DFT results

Q: What does r2SCAN give for Fe3Ni3In2N2 (R-3m)?
A: The density ρ is 8.54 g/cm3, the E_compound − E_competing phases is 87 meV/atom, the cohesive energy (E_coh) is 4.32 eV atom⁻¹ and the density of states at the Fermi level is 0.22 per eV per atom.

Task: estimate the r2SCAN result for Al2C (P-3).
Answer: density ρ 2.83 g/cm3, E_compound − E_competing phases 54 meV/atom, cohesive energy (E_coh) 5.05 eV atom⁻¹ and density of states at the Fermi level 0.09 per eV per atom

Task: estimate the r2SCAN+rVV10 result for Zr4NiPd3Sn4 (Fmm2).
Answer: density ρ 8.016 g/cm3, average nearest-neighbor distance 2.691 Å, a 6.409 Å, b-axis lattice constant 8.360 Å, unit cell dimension c 18.83 Å and average distance from the Sn site to the atoms in its nearest-neighbour shell 2.742 Å

Q: What does r2SCAN+rVV10 give for non-crystalline lanthanum aluminum oxide (Al/(La+Al) = 0.46) (remark: a learned potential made the glass)?
A: The density ρ is 5.093 g/cm3, the modulus of elasticity in tension is 91.617 GPa, the mean number of nearest neighbours around a cation is 5.608, the average nearest-neighbor bond length is 2.249 Å and the ΔE_form is -3.516 eV atom⁻¹.

Task: estimate the r2SCAN result for CrB-type SrSi.
Answer: density ρ 3.47 g/cm3, E_compound − E_competing phases -50 meV/atom, cohesive energy (E_coh) 3.78 eV atom⁻¹ and density of states at the Fermi level 0.28 per eV per atom
Measurements on it find a density of 3.47 g/cm³ (CrB type (CaSi isotype), single crystal, X-ray density).

Q: What does r2SCAN give for Hf48PN15 (R-3) (spin-unpolarized)?
A: The density ρ is 13.01 g/cm3, the cohesive energy (E_coh) is 6.94 eV atom⁻¹ and the density of states at the Fermi level is 0.57 per eV per atom.

Q: What does r2SCAN+rVV10 give for non-crystalline Si-Y-O-N (cation ratio Si:Y = 63:37, N/(N+O) = 0.32) (remark: a learned potential made the glass)?
A: The density ρ is 3.781 g/cm3, the modulus of elasticity in tension is 117.298 GPa, the mean number of nearest neighbours around a cation is 4.897, the average nearest-neighbor bond length is 2.004 Å and the ΔE_form is -2.672 eV atom⁻¹.

Q: What does PBEsol give for Zr2VTa (R-3m) (remark: not the ground state)?
A: The density ρ is 9.184 g/cm3, the average nearest-neighbor distance is 2.890 Å, the a is 4.718 Å, the unit cell dimension c is 11.66 Å and the avg. NN distance at the Ta site (8 neighbors) is 2.898 Å.

Q: What does r2SCAN give for UNi4Zn (F-43m)?
A: The density ρ is 11.2 g/cm3.

Task: estimate the r2SCAN+rVV10 result for non-crystalline zirconium titanium oxide (Ti/(Zr+Ti) = 0.28) (remark: a learned potential made the glass).
Answer: density ρ 5.138 g/cm3, modulus of elasticity in tension 141 GPa, mean number of nearest neighbours around a cation 6.45, average nearest-neighbor bond length 2.093 Å and ΔE_form -3.57 eV atom⁻¹

Task: estimate the PBEsol result for Ag2HfS2Se (C2/m).
Answer: density ρ 6.850 g/cm3, average nearest-neighbor distance 2.469 Å, a 19.16 Å, b-axis lattice constant 3.825 Å, unit cell dimension c 7.110 Å and cell angle beta (conventional cell) 90.50 deg

Q: What does r2SCAN+rVV10 give for CdGaTe2I (Cm)?
A: The density ρ is 5.47 g/cm3, the E_compound − E_competing phases is 34 meV/atom and the cohesive energy (E_coh) is 2.65 eV atom⁻¹.